First-principles data

- ordered CuGaSe1.5S0.5 (space group C2, no. 5), (001) surface plane, Se-terminated, with Ga beneath, from the bulk band edges: HSE06 conduction band minimum below the vacuum level 4.2 eV
- ZnRh3B (space group P63/mmc, no. 194): r²SCAN shortest Rh–B bond length 2.06 Å, shortest Rh–Zn bond length 2.79 Å
- Cr2SeS2 (space group Immm, no. 71): r2SCAN with spin–orbit coupling magnetocrystalline anisotropy coefficient 0.31 MJ/m³, anisotropy energy E_ani 0.093 meV per magnetic atom
- InScRb2O4 (space group P-3m1, no. 164): HSE06 volume 15 Å3/atom
- Bi4Mg3Ba2 (space group Cmce, no. 64): HSE06 calculated energy gap 0.0 eV
- PdLaP (space group P-6m2, no. 187): PET-OMAD-S (machine-learned potential) lowest optical phonon frequency at Γ (imaginary shown as negative) 99.76 cm⁻¹
- Ga2Zn5Au (space group Cm, no. 8): r²SCAN absorptive part of the interband relative permittivity at 0.5 eV 95, absorptive part of the interband relative permittivity at 0.75 eV 64, absorptive part of the interband relative permittivity at 1 eV 51, absorptive part of the interband relative permittivity at 1.25 eV 38, absorptive part of the interband relative permittivity at 1.5 eV 29, absorptive part of the interband relative permittivity at 2 eV 25
- AuYS2 (space group R-3m, no. 166): r2SCAN+rVV10 m_h (∥ ab) 0.75 mₑ, c-axis hole effective mass 0.39 mₑ